Calculated properties

compound, symmetry, system, method, remark, absorption onset (α = 1 μm⁻¹) [eV]
Nb2 Se6 Sr1 W1, No. 174, -, "r2SCAN+rVV10 with independent particles and r2SCAN+rVV10's gap, where absorption reaches 1 per μm", "by direct transitions alone, 0.18 eV above the indirect gap", 1.33
Ba2 O6 Sn1 Zr1, No. 225, -, "an independent-particle absorption spectrum (r2SCAN, shifted to G0W0's gap)", "by direct transitions alone, 0.45 eV above the indirect gap", 6.84
O4 Rh1 V1, No. 109, "gap: own, wavelength: 589, thickness: 500", "r2SCAN with independent particles and r2SCAN's gap, where absorption reaches 1 per μm", "by direct transitions alone, 0.50 eV above the indirect gap", 0.87
Li2 S4 Si1 Zn1, No. 82, "gap: HSE06, wavelength: 1030, thickness: 500", "r2SCAN+rVV10 with independent particles and HSE06's gap, where absorption reaches 1 per μm", "by direct transitions alone, 0.66 eV above the indirect gap", 5.08
Na2 Pd1 Se2, No. 36, "gap: own, wavelength: 589, thickness: 500", "r2SCAN with independent particles and r2SCAN's gap, where absorption reaches 1 per μm", "by direct transitions alone, 0.51 eV above the indirect gap", 1.43
Ba1 S2 Te1, No. 113, "gap: HSE06, wavelength: 589, thickness: 500", "r2SCAN with independent particles and HSE06's gap, where absorption reaches 1 per μm", 0.41 eV above the gap, 2.46
Ge1 In1 Te3, No. 148, -, "an independent-particle absorption spectrum (r2SCAN, shifted to HSE06's gap)", "by direct transitions alone, 0.35 eV above the indirect gap", 1.35
Na3 O1 S3 V1, No. 36, "gap: HSE06, wavelength: 589, thickness: 500", "r2SCAN+rVV10 with independent particles and HSE06's gap, where absorption reaches 1 per μm", "by direct transitions alone, 0.10 eV above the indirect gap", 2.96
Ba2HgAs2, Ibam, -, "an independent-particle absorption spectrum (r2SCAN+rVV10, shifted to HSE06's gap)", "by direct transitions alone, 0.42 eV above the indirect gap", 1.25
Br5 Ca4 Sb1, No. 12, -, "r2SCAN+rVV10 with independent particles and HSE06's gap, where absorption reaches 1 per μm", "by direct transitions alone, 0.05 eV above the indirect gap", 2.06
Br3 Hg1 Y1, No. 147, "gap: HSE06, wavelength: 589, thickness: 500", "r2SCAN+rVV10 with independent particles and HSE06's gap, where absorption reaches 1 per μm", "by direct transitions alone, 0.54 eV above the indirect gap", 2.23
Cd4 Mg1 Se5, No. 82, -, "r2SCAN+rVV10 with independent particles and r2SCAN+rVV10's gap, where absorption reaches 1 per μm", -, 1.49
Br2 Cl4 Si1, No. 1, -, "r2SCAN+rVV10 with independent particles and HSE06's gap, where absorption reaches 1 per μm", -, 2.23
F5 Sb1 Sr1, No. 57, -, "r2SCAN+rVV10 with independent particles and HSE06's gap, where absorption reaches 1 per μm", "by direct transitions alone, 0.32 eV above the indirect gap", 6.49
As1 P1 Se3, No. 146, "gap: HSE06, wavelength: 589, thickness: 50", "r2SCAN with independent particles and HSE06's gap, where absorption reaches 1 per μm", "by direct transitions alone, 0.10 eV above the indirect gap", 1.51
Ag2 Ge1 S4 Sr1, No. 121, -, "r2SCAN with independent particles and r2SCAN's gap, where absorption reaches 1 per μm", "by direct transitions alone, 1.55 eV above the indirect gap", 2.27
F6 Hg3 Si1, No. 12, -, "an independent-particle absorption spectrum (r2SCAN, shifted to HSE06's gap)", "by direct transitions alone, 0.33 eV above the indirect gap", 3.13
F5 K1 Lu1 Na1, No. 20, "gap: HSE06, wavelength: 589, thickness: 500", "r2SCAN+rVV10 with independent particles and HSE06's gap, where absorption reaches 1 per μm", -, 9.19
Ba8 S16 Si1 Ti3, No. 6, -, "r2SCAN with independent particles and HSE06's gap, where absorption reaches 1 per μm", -, 3.49
MgB2O4, C2/c, "gap: HSE06, wavelength: 157, thickness: 500", "r2SCAN with independent particles and HSE06's gap, where absorption reaches 1 per μm", "by direct transitions alone, 0.31 eV above the indirect gap", 9.06
Cl1 I1 O2 Sb2, No. 12, -, "an independent-particle absorption spectrum (r2SCAN, shifted to HSE06's gap)", "by direct transitions alone, 0.20 eV above the indirect gap", 3.32
B2 S3, No. 1, -, "r2SCAN with independent particles and HSE06's gap, where absorption reaches 1 per μm", -, 3.36
LiZnN, P63mc, -, "r2SCAN with independent particles and rev-vdW-DF2's gap, where absorption reaches 1 per μm", -, 0.40
Ba3 H2 Sn1, No. 63, "gap: G0W0, wavelength: 1064, thickness: 500", "r2SCAN with independent particles and G0W0's gap, where absorption reaches 1 per μm", -, 0.57
Be1 C1 N2, No. 119, "gap: HSE06, wavelength: 589, thickness: 500", "r2SCAN with independent particles and HSE06's gap, where absorption reaches 1 per μm", "by direct transitions alone, 0.98 eV above the indirect gap", 5.89
Br2 Te2 Th1, No. 2, -, "an independent-particle absorption spectrum (r2SCAN+D4, shifted to HSE06's gap)", "by direct transitions alone, 0.11 eV above the indirect gap", 2.01
Cl3 In1 Mg1, No. 221, -, "r2SCAN+rVV10 with independent particles and G0W0's gap, where absorption reaches 1 per μm", -, 5.65
AlSi3As, Cc, -, "r2SCAN+rVV10 with independent particles and r2SCAN+rVV10's gap, where absorption reaches 1 per μm", "by direct transitions alone, 0.73 eV above the indirect gap", 1.49
Na6 Te5, No. 166, "gap: HSE06, wavelength: 589, thickness: 500", "r2SCAN with independent particles and HSE06's gap, where absorption reaches 1 per μm", 0.76 eV above the gap, 1.37
Ca1 Ge1 O5 Ti1, No. 14, -, "r2SCAN with independent particles and HSE06's gap, where absorption reaches 1 per μm", "by direct transitions alone, 0.12 eV above the indirect gap", 4.73
Bi1 Br1 S1, No. 62, -, "r2SCAN+rVV10 with independent particles and r2SCAN+rVV10's gap, where absorption reaches 1 per μm", "by direct transitions alone, 0.12 eV above the indirect gap", 2.31
As1 Cl1 Hf1 O4, No. 129, "gap: HSE06, wavelength: 589, thickness: 500", "r2SCAN with independent particles and HSE06's gap, where absorption reaches 1 per μm", -, 6.88